Computed values

monoclinic SnPtS3Se (space group C2/m) was studied in PBEsol, where its V/N equals 22.6 Å3/atom.
Within r2SCAN, Co2Ni3Pt5Cu6 (space group P1) (P1 order with 47% unlike pairs) is found to have an electronic density of states near the Fermi level (within about 0.4 eV) of 0.756 states/eV per atom, a DOS spin polarization near EF of -45.74 %, a maximum atom-resolved spin moment of 2.095 Bohr magnetons and an energy relative to the P1 ordering with 59% unlike pairs of 31.53 meV atom⁻¹.
Within r2SCAN+rVV10, monoclinic C12H19N3O5 (space group C2) is found to have a density-of-states mass of conduction electrons of 14 m_0, an effective conduction band density of states (300 K) of 1.3e+21 per cm³, an energy offset of the second conduction band from the first of 0.16 eV, an effective hole mass of 12 m_0, an effective hole mass for density of states calculations of 8.3 m_0 and an effective valence band density of states (300 K) of 6e+20 per cm³.
cubic K2CoF6 (space group Fm-3m) was studied in r2SCAN+U, where its nearest-neighbour bond length d(Co–F) equals 1.79 angstrom and its nearest-neighbour bond length d(K–F) equals 2.86 angstrom.
Within r2SCAN+rVV10, tetragonal C10H6Cl6N2Zn (space group P-4b2) is found to have a theoretical bandgap energy of 3.40 eV.
Within MACE-MPA-0+D3(BJ) (machine-learned potential), triclinic VS2IBr (space group P-1) (cell parameters taken from NbS2IBr) is found to have a wavenumber of the lowest-lying optical phonon at the Brillouin zone centre (negative if imaginary) of 50.85 1/cm.
Within r2SCAN, orthorhombic La3Sn7 (space group Cmmm) is found to have an Eliashberg coupling constant λ of 0.97, a share of the total EPC constant due to the three lowest-frequency phonon branches of 55 %, a superconducting transition temperature of 2.1 K, a Tc^aniso of 2.3 K, a McMillan Tc of 2.4 K and a critical temperature Tc estimated with the Allen–Dynes equation of 2.6 K.
monolayer PtS2 stacked on monolayer MoO3 was studied in r2SCAN+rVV10 (remark: unreliable, as it has next to no gap), where its interlayer adhesion energy equals 9.33 meV/Å².
tetragonal YScAgAu (space group P4mm) was studied in r2SCAN, where its shear modulus G equals 32.9 GPa, its elastic modulus equals 88.0 GPa, its Poisson coefficient equals 0.34, its ρ equals 8.48 g/cc, its bulk modulus equals 90.6 GPa and its universal anisotropic index equals 0.15.
tetragonal Sc3NiCu2 (space group P4/mmm) was studied in r2SCAN, where its product of resistivity and electron mean free path along the c direction equals 12.65 10⁻¹⁶ Ω m².
tetragonal Sc5ZnAl4 (space group P4/mmm) was studied in r2SCAN, where its electronic density of states at the Fermi level N(EF) equals 0.44 per eV per atom.
monoclinic Co6OF11 (space group Cm) was studied in r2SCAN+U shifted to the HSE06 gap, where its refractive index along the b axis at 589 nm equals 1.59, its real part of the refractive index at 589 nm with the electric field 47° off the a axis equals 1.66 and its n at 589 nm along the indicatrix axis 27° from the crystallographic c axis equals 1.95.
Within r2SCAN+rVV10, orthorhombic BaGdCuTe3 (space group Cmcm) is found to have an average Ba Bader charge of 1.41 e, an average Gd Bader charge of 1.74 e, an average Cu Bader charge of 0.16 e and an average Te Bader charge of -1.10 e.
monoclinic La2CuMnO6 (space group C2/m) was studied in r2SCAN+U, where its ρ equals 6.93 g/cc.
Within r2SCAN, trigonal Nb3Mn8Ga (space group P3m1) is found to have an EFG tensor eigenvalue Vzz for Ga of -2.98 ×10²¹ V/m², an asymmetry parameter of the electric field gradient at Ga of 0.95, a Ga quadrupolar coupling constant CQ (absolute value) of 12.3 MHz and a highest nuclear quadrupole resonance frequency of gallium of 7.02 MHz.
Within r2SCAN, Bi4Te4SeS (space group P2/m) (remark: doubtful: it includes the strain energy of another functional's geometry) is found to have a heat of formation of -0.33 eV per atom.
Ti2Sn (space group P63/mmc) (-1.5% biaxial strain in the (0001) plane) was studied in PBEsol, where its wavenumber of the lowest-lying optical phonon at the Brillouin zone centre (negative if imaginary) equals 45.94 1/cm.
Li8N2Se (space group I41md) was studied in r2SCAN, where its maximum longitudinal piezoelectric coefficient e33* equals 0.55 C/m2, its max. longitudinal piezo coefficient d equals 7.1 pC/N, its largest shear piezoelectric strain coefficient equals 17.1 pC/N, its magnitude of the hydrostatic piezoelectric strain constant equals 2.5 pC/N, its maximum longitudinal piezoelectric voltage coefficient g33* equals 41.2 mV m/N and its maximum thickness-mode electromechanical coupling coefficient k_t² equals 1.8 %.
LaMn2P2 (space group I4/mmm) was studied in r2SCAN, where its bulk elastic modulus equals 79 GPa.
tetragonal Nb4ZnB (space group P4/mcc) was studied in r2SCAN, where its nearest-neighbour bond length d(Nb–B) equals 2.44 angstrom and its minimum Zn–Zn interatomic distance equals 2.52 angstrom.
the tetragonal BaTiO3(110)/CuInSe2(110) heterojunction was studied in r2SCAN+rVV10 with HSE06 band edges, where its valence band step from CuInSe2 to BaTiO3 equals -2.55 eV and its conduction band step from CuInSe2 to BaTiO3 equals -0.00612 eV.
Within r2SCAN, cubic rhenium monosilicide (space group P213) is found to have a lightness in the CIE L*a*b* color space of 73, a CIE 1976 a* coordinate of -2 and a CIELAB chroma C* of 2.
Within r2SCAN, trigonal erbium oxysulfide (space group P-3m1) is found to have a largest phonon frequency in the Brillouin zone of 568 1/cm, a highest longitudinal-optic mode frequency at the Brillouin zone centre of 567 1/cm, a phonon band center of 280 1/cm, a Debye temperature θD from the average phonon frequency of 536 K, a widest phononic band gap of 0 1/cm and a zero-point energy of 52.0 meV atom⁻¹.
Within PBEsol, Rb6O2ClBr (space group Cmmm) is found to have a heat of formation of -1.36 eV per atom.